DFT results

With r²SCAN, we obtain for Y₂IrAu (P4/mmm, #123) a n(Y 4d) per atom summed over filled states of 2.1, an yttrium 4d band centre (filled states only, Fermi level at zero) of -2.83 eV, a n(Ir 5d) per atom summed over filled states of 8.1, an iridium 5d band centre (filled states only, Fermi level at zero) of -2.60 eV, a n(Au 5d) per atom summed over filled states of 9.6 and a gold 5d band centre (filled states only, Fermi level at zero) of -5.10 eV.
With r²SCAN, we obtain for CaBi2O6 (P42/mnm) a n(Bi 6s) per atom summed over filled states of 1.0, a bismuth 6s band centre (filled states only, valence band top at zero) of -8.86 eV, a n(Bi 6p) per atom summed over filled states of 1.1, a bismuth 6p band centre (filled states only, valence band top at zero) of -3.93 eV, a n(O 2p) per atom summed over filled states of 5.0 and an oxygen 2p band centre (filled states only, valence band top at zero) of -1.93 eV.
Calculations on C₁₆H₆S₆ (C2/c, #15) with r²SCAN+rVV10 yield a n(C 2p) per atom summed over filled states of 3.0, a n(H 1s) per atom summed over filled states of 0.6, a hydrogen 1s band centre (filled states only, valence band top at zero) of -7.61 eV, a n(S 3p) per atom summed over filled states of 3.9 and a sulfur 3p band centre (filled states only, valence band top at zero) of -4.81 eV.
With r²SCAN+U, we obtain for PbNi(SeO₃)₂ (Cmc2₁, #36) a n(Se 4p) per atom summed over filled states of 2.1, a selenium 4p band centre (filled states only, valence band top at zero) of -4.84 eV, a n(O 2p) per atom summed over filled states of 4.9 and an oxygen 2p band centre (filled states only, valence band top at zero) of -2.86 eV.